Calculated properties

Formula	Space group	Functional	Result
Ca3STe2	P-3m1	r²SCAN	unit cell volume 175.4 Å³; number of formula units Z 1
cubic W6SiAs	Pm-3, #200	BLYP	unit cell volume 129.1 Å³; number of atoms in the cell 8
orthorhombic zirconium manganese phosphide ZrMnP	Pnma, #62	r²SCAN	volume of the conventional unit cell (12 atoms) 177.7 Å³
trigonal InBSb2	P3m1, #156	r²SCAN	unit cell volume (Z = 1) 104.3 Å³
hexagonal tungsten niobium sulfide WNbS4	P-6m2, #187	rev-vdW-DF2	volume of the unit cell (6 atoms) 111.3 Å³
trigonal Pd4Te7Se	P3m1, #156	PET-OMAD-S (machine-learned potential)	cell volume V 278.4 Å³; number of atoms in the cell 12
rhombohedral strontium zinc sulfide SrZnS2	R-3m, #166	GGA-PBE	unit-cell volume (hexagonal axes) 261.6 Å³; number of formula units Z 3
orthorhombic intermetallic Co4Pd3Ni	Amm2, #38	PET-OMat-S (machine-learned potential)	unit cell volume (16 atoms) 203.1 Å³